r2SCAN predicts that Ag2 In2 S5 Zn1 (Cm) has a unit cell volume of 468.8 Å³ and a number of formula units Z of 2.
revM06 predicts that Al1 Ga1 Mg1 S2 Se2 (C2) has a unit cell volume (Z = 2) of 329.6 Å³ and a volume per atom of 23.54 Å³.
PBEsol predicts that B1 Bi1 S4 Sr1 (C2/m) has a unit-cell volume (Z = 4) of 622.8 Å³ and a volume per atom of 22.24 Å³.
r2SCAN gives Fe1 Ni2 Rh1 (I-4m2) a unit cell volume of 95.20 Å³, a number of formula units Z of 2 and a volume per atom of 11.90 Å³.
r²SCAN-L gives Ga1 Pt1 S8 W4 (F-43m) a cell volume of 1031 Å³ and a number of atoms in the cell of 56.
SevenNet-l3i5 (machine-learned potential) gives NbAl3 (Pm-3m) a unit cell volume of 64.22 Å³, a number of atoms in the cell of 4 and a volume per atom of 16.06 Å³.
r2SCAN gives B4 Ba5 O14 Te1 (P4/mnc) a volume of the conventional unit cell of 687.4 Å³, a number of atoms in the cell of 48 and a volume per atom of 14.32 Å³.
PET-OMat-S (machine-learned potential) predicts that Au4 In5 Mg3 (P-43m) has a cell volume (Z = 1) of 282.3 Å³.
mBEEF predicts that Br4 Pb1 Tl2 (C2/m) has a cell volume V (Z = 2) of 537.7 Å³.
r2SCAN predicts that fluorite HfO2 has a volume of the conventional unit cell (Z = 4) of 129.4 Å³.
r2SCAN predicts that Cr1 F1 Ho1 O4 (C2/m) has a cell volume V of 410.8 Å³ and a number of atoms in the cell of 28.
PET-MAD-S 1.6 (machine-learned potential) predicts that Cd2 O1 S1 (Cmc21) has a unit-cell volume (Z = 4) of 303.4 Å³ and a volume per atom of 18.96 Å³.